diffusion Monte Carlo on cohesion (with LDA's fixed nodes, against r2SCAN) predicts that YScSi2O7 (space group P2/c) has a correction by diffusion Monte Carlo to the cohesive energy of 0.07 eV per atom.

diffusion Monte Carlo on cohesion (with LDA's fixed nodes, against r2SCAN) gives Ba2P7Br (space group P21/m) a correction by diffusion Monte Carlo to the cohesive energy of -0.08 eV per atom.